{"compound": "rhombohedral InHgAsSe", "space_group": "R3m, rhombohedral", "system": "substitutional Li impurity at the Hg site, in the growth that favours it most", "method": "r2SCAN+rVV10 with HSE06 band edges", "E_form (E_F at midgap) [eV]": 1.06}